[LDA] NiAu2 [Cmcm, no. 63] (remark: doubtful: it includes the strain energy of another functional's geometry): energy relative to the I4/mmm order = 37.32 meV/atom
[r2SCAN-L] Sc2Hf2Pd9Pt3 [C2/m] (remark: doubtful: it includes the strain energy of another functional's geometry): energy relative to the I4/mmm order = 0.361 meV/atom